First-principles data

| Formula | Symmetry | Case | Method | Remark | Result | observed |
|---|---|---|---|---|---|---|
| pyrite-type PtSb2 | Pa-3 | - | LAK | - | bulk modulus 92 GPa | - |
| Sr2CaAl | P4mm | - | PBEsol | - | lattice constant a 3.903 Å; lattice constant c 9.893 Å; density 2.670 g/cm³; mean distance to the nearest neighbour 3.432 Å | - |
| α-mercuric iodide | - | - | HSE06 | - | theoretical band gap 2.0 eV | band gap = 2.13 eV (300 K) |
| BiCuSe2(001) slab | Pnma | Se termination above Cu | r2SCAN+rVV10 | - | theoretical gap at face 0.52 eV | - |
| Fe2AsP3 | Pm | - | r2SCAN | - | energy above hull 29 meV/atom; cohesive energy 4.06 eV/atom; density 5.87 g/cm³ | - |
| TiPt2Al | P4/mmm | - | r2SCAN | - | formation energy -1.0 eV/atom | - |
| Ca2V3O8 | C2/m | neutral Ca vacancy, Ca-rich | r2SCAN+U | - | formation energy 7.2 eV | - |
| Sc5Sn2Si2 | Cmce | - | r2SCAN | - | unscreened plasma energy of free electrons 2.36 eV; least unscreened plasma energy over polarisations 1.63 eV; lowest plasmon 15.06 eV; sunlight absorbed by an opaque piece 49 %; daylight through a 10 nm film 31 %; width of hyperbolic range 0.00 eV | - |
| ScNb2B4 | Immm | - | r2SCAN | - | formation energy -0.9 eV/atom | - |
| Cs3AgCr2O8 | P-3m1 | - | r2SCAN | - | hole mass (in the ab plane) 11 m_e | - |
| Li5Pt2H9 | I4/mcm | holes | r2SCAN with spin–orbit coupling | The undoped crystal's own electrons and holes change the coefficient by 10 μV/K or more up to 10¹⁹ per cm³ at 300 K, up to 10²⁰ at 600 K and up to 10²⁰ at 900 K, and the second set's often at heavier doping and lower temperature too. Those values, of which some even have their sign reversed, hang on the gap, and on giving electrons and holes the same relaxation time. r2SCAN usually makes a gap too narrow. HSE06 gives these bands a gap of 0.78 eV | highest power factor over relaxation time (300 K) 6.2 ×10¹⁰ W/(m K² s); highest power factor over relaxation time (600 K) 13 ×10¹⁰ W/(m K² s); highest power factor over relaxation time (900 K) 18 ×10¹⁰ W/(m K² s) | - |
| La2MgZn4Si3 | P-4m2 | - | r2SCAN | - | electrons per atom (filled shells, Si 3p) 3.6; band centre from the Fermi level (filled shells, Si 3p) -3.39 eV | - |
| MAX-phase Ti2AlN(10-10)/cubic CdSe(110) stack | - | - | r2SCAN+rVV10 with HSE06 band edges | this method failed a lab check: a barrier's change between two metals on one substrate | electron barrier -0.40 eV; hole barrier 1.79 eV | - |
| Rb3Tl3CoF8 | R-3m | - | r2SCAN+U shifted to the HSE06 gap | - | onset of direct absorption at 1 per μm 3.77 eV; theoretical onset above band gap 0.08 eV; onset of direct absorption at 10 per μm 4.79 eV; direct absorption at 589 nm 0.00 per μm; efficiency of an ideal solar cell 0.5 μm thick by direct absorption 0.3 % | - |
| MoN2F4 | P-1 | - | PBEsol+SOC | - | net magnetic moment 0.3 μB/atom | - |
| NaAlTa(PO4)3 | R3c | - | r2SCAN | - | cohesive energy with spin-orbit coupling 5.87 eV/atom | - |